C16H14N4O3S (P-1, triclinic) by r2SCAN+rVV10 → electron effective mass 6.60 electron masses
β-AlCuO2 by LDA (remark: doubtful: the gap is so narrow that the bands may be inverted) → electron effective mass 0.57 electron masses
GaNi3LaB (P6/mmm, hexagonal) by r2SCAN → interband ε2 (0.5 eV) 42, interband ε2 (0.75 eV) 32, interband ε2 (1 eV) 23, interband ε2 (1.25 eV) 20, interband ε2 (1.5 eV) 18, interband ε2 (2 eV) 15
Ru2Y5O12 (C2/m, monoclinic), neutral V(Y), site 4i at 0.31 0 0.67, Y-rich by r2SCAN → formation energy 12.71 eV
FeEuOSe (P4/nmm, tetragonal) by r2SCAN → field gradient Vzz (Se) 0.36 ×10²¹ V/m², field gradient's asymmetry (Se) 0.00
C2H11N2O4P (P2_1/c, monoclinic) by r2SCAN+rVV10 → electron mass (along c) 0.90 m_e, electron mass (along b) 1.2 m_e, electron mass (normal to the bc plane) 3.9 m_e
scotlandite (PbSO3) by r2SCAN → computed band gap 3.78 eV
Al2Mg3Y2 (Cmmm, orthorhombic) by r2SCAN → electrons per atom (filled shells, Y 4d) 2.5, band centre from the Fermi level (filled shells, Y 4d) -1.58 eV, electrons per atom (filled shells, Al 3p) 2.4, band centre from the Fermi level (filled shells, Al 3p) -2.40 eV
Bi3Ag3NiSc (P3m1, trigonal) by r2SCAN+rVV10 → magnetic moment 0.00 μB per atom
anti-Ruddlesden-Popper Ca4Sb2O (I4/mmm) by HSE06 → computed band gap 1.54 eV
Zn2Cu2Sr3As4 (P-3m1, trigonal) by r2SCAN → bulk modulus 63 GPa
Sr2P2S6 (P21/c), at 300 K by r2SCAN → lattice thermal conductivity 1.7 W/(m K), isotopically pure lattice thermal conductivity 1.7 W/(m K), lattice thermal conductivity in 100 nm grains 1.2 W/(m K), lattice thermal diffusivity 1.1 mm²/s, isochoric heat capacity 1.48 MJ/(m³ K), heat capacity weighted anharmonic linewidth percent of frequency 2.4
MgZnTe2 (P3m1) by r2SCAN+rVV10 → electron mass (in the ab plane) 0.13 m_e, electron mass (along c) 0.23 m_e
TiLa3O6 (Cmc2_1, orthorhombic) by HSE06 → largest atomic moment 0.63 μB, magnetisation 0.07 T
Pt3IrRh4 (C2/m, monoclinic) by r2SCAN → volume 14.3 Å³ per atom
CdHgZn2S4 (P-42m), neutral Cd vacancy, 32-atom cell by r2SCAN → mean outward shift of the defect site's first shell of neighbours -0.134 Å, largest shift of a host atom 0.280 Å